{"formula": "MgCoGe", "sg": "No. 129", "xc": "r²SCAN+rVV10", "unit cell volume (6 atoms) [Å³]": 90.18, "volume per atom [Å³]": 15.03}
{"formula": "TiCrCSi", "sg": "R3m", "xc": "PET-OMat-S (machine-learned potential)", "cell volume (hexagonal axes) [Å³]": 143.3, "number of atoms in the cell": 12}
{"formula": "Zr3VIn2C2", "sg": "P3m1", "xc": "DFT-r2SCAN", "cell volume V (Z = 1) [Å³]": 137.0}
{"formula": "CsAgRuCl₆", "sg": "No. 149", "xc": "PET-OMat-S (machine-learned potential)", "unit-cell volume [Å³]": 303.8, "number of atoms in the cell": 9}
{"formula": "MgCuGaSe3", "sg": "Cm", "xc": "DFT-r2SCAN", "unit-cell volume (12 atoms) [Å³]": 279.7}
{"formula": "Ti₂FeH₂", "sg": "No. 139", "xc": "MS-PBEl", "conventional cell volume [Å³]": 94.44, "number of atoms in the cell": 10, "volume per atom [Å³]": 9.444}
{"formula": "GaAl₃InBAs₆", "sg": "No. 8", "xc": "r²SCANh+SOC", "volume of the conventional unit cell (24 atoms) [Å³]": 527.3}
{"formula": "Au₂In₃", "sg": "No. 194", "xc": "DFT-PBEsol", "volume of the conventional unit cell [Å³]": 227.8, "number of formula units Z": 2, "volume per atom [Å³]": 22.78}
{"formula": "scandium oxyiodide (ScOI)", "sg": "No. 59", "xc": "r²SCAN+rVV10", "unit-cell volume [Å³]": 137.6, "number of formula units Z": 2}
{"formula": "Ga₄AlN₂As₃", "sg": "No. 160", "xc": "DFT-r2SCAN", "cell volume (hexagonal axes) [Å³]": 531.6, "number of atoms in the cell": 30}
{"formula": "YAgOSe", "sg": "No. 109", "xc": "SevenNet-0 (machine-learned potential)", "volume of the conventional unit cell (16 atoms) [Å³]": 311.9, "volume per atom [Å³]": 19.49}
{"formula": "Ba₂Ag₆SnPb", "sg": "No. 38", "xc": "DFT-r2SCAN", "unit cell volume (Z = 2) [Å³]": 529.4}
{"formula": "MgPtSi", "sg": "No. 62", "xc": "DFT-r2SCAN", "unit cell volume (Z = 4) [Å³]": 192.0}
{"formula": "RbYTi₂O₆", "sg": "No. 123", "xc": "DFT-PBEsol", "volume of the conventional unit cell (Z = 1) [Å³]": 146.6}
{"formula": "CuPt-type GaInAs₂", "xc": "MACE-MPA-0 (machine-learned potential)", "volume of the unit cell (hexagonal axes) [Å³]": 321.9, "number of formula units Z": 3, "volume per atom [Å³]": 26.83}
{"formula": "W2MoSi6", "sg": "C222", "xc": "DFT-PBEsol", "cell volume [Å³]": 239.3, "number of atoms in the cell": 18, "volume per atom [Å³]": 13.30}